Calculated properties

Q: What does r2SCAN meta-GGA give for La5Sn2Ge [No. 55]?
A: The magnetization M is 0.34 μ_B/atom.

Q: What does r2SCAN meta-GGA give for GdAu3O6 [No. 15] (remark: the magnetic order is undecided)?
A: The magnetization M is 0.00 μ_B/atom.